Simulation summary

We ran DFT (r2SCAN) on BaYAgTe$_3$ [Cmcm, No. 63] and found that its lowest ω$_{opt}$(Γ) (< 0 if imaginary) is 36.46 1/cm, its mean coefficient of linear thermal expansion at room temperature is 16.73 ppm/°C, its mode-averaged Grüneisen parameter at room temperature is 1.520, its isobaric heat capacity C$_p$ at room temperature is 150.12 J/(mol K) and its entropy at 298.15 K is 285.54 J/(mol K). When HfRuIrAl [F$\bar{4}$3m, No. 216] is calculated with PET-OMAD-S (machine-learned potential), the lowest ω$_{opt}$(Γ) (< 0 if imaginary) is 172.1 1/cm, the mean coefficient of linear thermal expansion at room temperature is 6.599 ppm/°C, the mode-averaged Grüneisen parameter at room temperature is 1.695, the isobaric heat capacity C$_p$ at room temperature is 93.16 J/(mol K) and the entropy at 298.15 K is 118.16 J/(mol K). We ran DFT (r2SCAN) on BAl$_4$As$_4$Sb [Imm2, No. 44] and found that its lowest ω$_{opt}$(Γ) (< 0 if imaginary) is 59.41 1/cm, its mean coefficient of linear thermal expansion at room temperature is 4.452 ppm/°C, its mode-averaged Grüneisen parameter at room temperature is 0.630, its isobaric heat capacity C$_p$ at room temperature is 217.4 J/(mol K) and its entropy at 298.15 K is 272.1 J/(mol K). When ordered Mg$_{0.25}$Cd$_{0.75}$Te [I$\bar{4}$2m, No. 121] is calculated with DFT-PBEsol, the lowest ω$_{opt}$(Γ) (< 0 if imaginary) is 36.43 1/cm, the mean coefficient of linear thermal expansion at room temperature is 4.360 ppm/°C, the mode-averaged Grüneisen parameter at room temperature is 0.445, the isobaric heat capacity C$_p$ at room temperature is 48.34 J/(mol K) and the entropy at 298.15 K is 91.10 J/(mol K). When orthorhombic AlAs3BIn [Pmn2_1, #31] is calculated with DFT (r2SCAN), the lowest ω$_{opt}$(Γ) (< 0 if imaginary) is 51.49 1/cm, the mean coefficient of linear thermal expansion at room temperature is 5.501 ppm/°C, the mode-averaged Grüneisen parameter at room temperature is 0.754, the isobaric heat capacity C$_p$ at room temperature is 130.20 J/(mol K) and the entropy at 298.15 K is 167.10 J/(mol K). We ran DFT-PBEsol on Pb$_2$MgS$_2$Se [I4/mmm, No. 139] and found that its lowest ω$_{opt}$(Γ) (< 0 if imaginary) is 36.50 1/cm, its mean coefficient of linear thermal expansion at room temperature is 18.29 ppm/°C, its basal-plane linear expansion coefficient α$_⊥$ at room temperature is 21.00 ppm/°C, its linear thermal expansion coefficient parallel to the c axis at room temperature is 12.87 ppm/°C, its mode-averaged Grüneisen parameter at room temperature is 1.878 and its isobaric heat capacity C$_p$ at room temperature is 148.14 J/(mol K). When half-Heusler LaPtBi [F-43m] is calculated with DFT-PBEsol, the lowest ω$_{opt}$(Γ) (< 0 if imaginary) is 89.59 1/cm, the mean coefficient of linear thermal expansion at room temperature is 11.47 ppm/°C, the mode-averaged Grüneisen parameter at room temperature is 2.033, the isobaric heat capacity C$_p$ at room temperature is 74.94 J/(mol K) and the entropy at 298.15 K is 139.56 J/(mol K). When Sc2NbB6 [P6/mmm] is calculated with PET-OMAD-S (machine-learned potential), the lowest ω$_{opt}$(Γ) (< 0 if imaginary) is 260.7 1/cm, the mean coefficient of linear thermal expansion at room temperature is 6.599 ppm/°C, the mode-averaged Grüneisen parameter at room temperature is 1.405, the isobaric heat capacity C$_p$ at room temperature is 145.17 J/(mol K) and the entropy at 298.15 K is 101.61 J/(mol K). We ran PET-OMAD-S (machine-learned potential) on Mo3In [Pm-3n] and found that its lowest ω$_{opt}$(Γ) (< 0 if imaginary) is 109.6 1/cm, its mean coefficient of linear thermal expansion at room temperature is 7.018 ppm/°C, its mode-averaged Grüneisen parameter at room temperature is 1.974, its isobaric heat capacity C$_p$ at room temperature is 94.32 J/(mol K) and its entropy at 298.15 K is 119.80 J/(mol K). When BaS (Fm-3m) is measured, the heat capacity is 49.37 J/(mol K) (298 K). When BaS (cubic, Fm-3m) is measured, the linear thermal expansion coefficient is 12 10⁻⁶/K (298 to 1273 K). We ran DFT-PBEsol on barium monosulfide (BaS) [P6$_3$/mmc, No. 194] and found that its lowest ω$_{opt}$(Γ) (< 0 if imaginary) is 81.06 1/cm, its mean coefficient of linear thermal expansion at room temperature is 13.88 ppm/°C, its basal-plane linear expansion coefficient α$_⊥$ at room temperature is 14.07 ppm/°C, its linear thermal expansion coefficient parallel to the c axis at room temperature is 13.51 ppm/°C, its mode-averaged Grüneisen parameter at room temperature is 1.447 and its isobaric heat capacity C$_p$ at room temperature is 48.80 J/(mol K). When ordered CuIn$_{0.5}$Al$_{0.5}$O$_2$ [C2/m, No. 12] is calculated with DFT (r2SCAN), the lowest ω$_{opt}$(Γ) (< 0 if imaginary) is 104.5 1/cm, the mean coefficient of linear thermal expansion at room temperature is 5.049 ppm/°C, the mode-averaged Grüneisen parameter at room temperature is 0.857, the isobaric heat capacity C$_p$ at room temperature is 76.40 J/(mol K) and the entropy at 298.15 K is 81.40 J/(mol K). When Sc$_3$Zr [P4/mmm, No. 123] is calculated with DFT-PBEsol, the lowest ω$_{opt}$(Γ) (< 0 if imaginary) is 102.7 1/cm, the mean coefficient of linear thermal expansion at room temperature is 9.281 ppm/°C, the mode-averaged Grüneisen parameter at room temperature is 0.985, the isobaric heat capacity C$_p$ at room temperature is 100.60 J/(mol K) and the entropy at 298.15 K is 145.68 J/(mol K). We ran DFT-PBEsol on Ba$_2$GaTaO$_6$ [P4/mmm, No. 123] and found that its lowest ω$_{opt}$(Γ) (< 0 if imaginary) is 93.35 1/cm, its mean coefficient of linear thermal expansion at room temperature is 10.09 ppm/°C, its mode-averaged Grüneisen parameter at room temperature is 1.852, its isobaric heat capacity C$_p$ at room temperature is 209.9 J/(mol K) and its entropy at 298.15 K is 238.4 J/(mol K). In experiments on FeSe2 (Pnnm) at ambient pressure, the heat capacity is 72.9 J/(mol K) (298 K) and the standard entropy is 86.82 J/(mol K) (298 K). We ran DFT (r2SCAN) on ferroselite (iron diselenide) (FeSe2) (at a pressure of 4 GPa) and found that its lowest ω$_{opt}$(Γ) (< 0 if imaginary) is 155.2 1/cm, its mean coefficient of linear thermal expansion at room temperature is 7.766 ppm/°C, its mode-averaged Grüneisen parameter at room temperature is 1.449, its isobaric heat capacity C$_p$ at room temperature is 67.83 J/(mol K) and its entropy at 298.15 K is 74.64 J/(mol K). We ran DFT-PBEsol on Sr$_2$ZrAlO$_6$ [Fm$\bar{3}$m, No. 225] and found that its lowest ω$_{opt}$(Γ) (< 0 if imaginary) is 47.92 1/cm, its mean coefficient of linear thermal expansion at room temperature is 7.959 ppm/°C, its mode-averaged Grüneisen parameter at room temperature is 1.410, its isobaric heat capacity C$_p$ at room temperature is 207.0 J/(mol K) and its entropy at 298.15 K is 231.1 J/(mol K). We ran DFT (r2SCAN) on ZrNiSi [Pnma, No. 62] and found that its lowest ω$_{opt}$(Γ) (< 0 if imaginary) is 142.1 1/cm, its mean coefficient of linear thermal expansion at room temperature is 8.194 ppm/°C, its mode-averaged Grüneisen parameter at room temperature is 1.688, its isobaric heat capacity C$_p$ at room temperature is 68.22 J/(mol K) and its entropy at 298.15 K is 77.22 J/(mol K). We ran PET-OMAD-S (machine-learned potential) on VAl [Cmmm, No. 65] (remark: doubtful: it relaxed to a cell whose proportions differ from the given one's by over 8%) and found that its lowest ω$_{opt}$(Γ) (< 0 if imaginary) is 267.4 1/cm, its mean coefficient of linear thermal expansion at room temperature is 11.43 ppm/°C, its mode-averaged Grüneisen parameter at room temperature is 1.913, its isobaric heat capacity C$_p$ at room temperature is 44.22 J/(mol K) and its entropy at 298.15 K is 44.50 J/(mol K). As measured, Na2S (Fm-3m) has a heat capacity of 79.45 J/(mol K) (298 K) and a standard entropy of 23.4 cal/(mol K) (298 K). When antifluorite Na2S [Fm-3m] is calculated with DFT (LDA), the lowest ω$_{opt}$(Γ) (< 0 if imaginary) is 198.5 1/cm, the mean coefficient of linear thermal expansion at room temperature is 23.47 ppm/°C, the mode-averaged Grüneisen parameter at room temperature is 1.328, the isobaric heat capacity C$_p$ at room temperature is 72.03 J/(mol K) and the entropy at 298.15 K is 92.28 J/(mol K). When Co2GaAl [Fm-3m] is calculated with DFT (r2SCAN), the lowest ω$_{opt}$(Γ) (< 0 if imaginary) is 242.6 1/cm, the mean coefficient of linear thermal expansion at room temperature is 9.634 ppm/°C, the mode-averaged Grüneisen parameter at room temperature is 1.775, the isobaric heat capacity C$_p$ at room temperature is 91.16 J/(mol K) and the entropy at 298.15 K is 96.96 J/(mol K). We ran PET-OMAD-S (machine-learned potential) on Al4PAs2Sb [I-4] and found that its lowest ω$_{opt}$(Γ) (< 0 if imaginary) is 86.67 1/cm, its mean coefficient of linear thermal expansion at room temperature is 3.714 ppm/°C, its mode-averaged Grüneisen parameter at room temperature is 0.474, its isobaric heat capacity C$_p$ at room temperature is 176.32 J/(mol K) and its entropy at 298.15 K is 221.84 J/(mol K). We ran DFT-PBEsol on TaAs2 [C2/m] and found that its lowest ω$_{opt}$(Γ) (< 0 if imaginary) is 123.8 1/cm, its mean coefficient of linear thermal expansion at room temperature is 6.638 ppm/°C, its mode-averaged Grüneisen parameter at room temperature is 1.325, its isobaric heat capacity C$_p$ at room temperature is 70.50 J/(mol K) and its entropy at 298.15 K is 91.29 J/(mol K). As measured, ZnSe (F-43m) has a linear thermal expansion coefficient of 7.1 10⁻⁶/K (273 K). As measured, ZnSe (sphalerite, F-43m) has a linear thermal expansion coefficient of 7.2 10⁻⁶/K, a linear thermal expansion coefficient of 7.8 10⁻⁶/K and a heat capacity of 49 J/(mol K). As measured, ZnSe (zincblende, F-43m) has a Grüneisen parameter of 0 (low-temperature limit, from thermal expansion). When wurtzite ZnSe [P63mc] is calculated with DFT (LDA), the lowest ω$_{opt}$(Γ) (< 0 if imaginary) is 55.70 1/cm, the mean coefficient of linear thermal expansion at room temperature is 6.508 ppm/°C, the basal-plane linear expansion coefficient α$_⊥$ at room temperature is 6.671 ppm/°C, the linear thermal expansion coefficient parallel to the c axis at room temperature is 6.184 ppm/°C, the mode-averaged Grüneisen parameter at room temperature is 0.769 and the isobaric heat capacity C$_p$ at room temperature is 47.34 J/(mol K). When ordered Sc$_{0.75}$Al$_{0.25}$N [Cmmm, No. 65] is calculated with DFT-PBEsol, the lowest ω$_{opt}$(Γ) (< 0 if imaginary) is 176.0 1/cm, the mean coefficient of linear thermal expansion at room temperature is 8.486 ppm/°C, the mode-averaged Grüneisen parameter at room temperature is 1.908, the isobaric heat capacity C$_p$ at room temperature is 37.70 J/(mol K) and the entropy at 298.15 K is 29.78 J/(mol K). We ran PET-OMAD-S (machine-learned potential) on CoAsTe [Pmn21] and found that its lowest ω$_{opt}$(Γ) (< 0 if imaginary) is 108.3 1/cm, its mean coefficient of linear thermal expansion at room temperature is 8.307 ppm/°C, its mode-averaged Grüneisen parameter at room temperature is 1.359, its isobaric heat capacity C$_p$ at room temperature is 70.29 J/(mol K) and its entropy at 298.15 K is 90.93 J/(mol K).